{"formula": "MgNi2Sb2Zr", "sg": "I-42d, no. 122", "xc": "r2SCAN meta-GGA", "averaged Mg self-IFC [N/m]": 79, "averaged Zr self-IFC [N/m]": 195, "averaged Ni self-IFC [N/m]": 130, "averaged Sb self-IFC [N/m]": 166}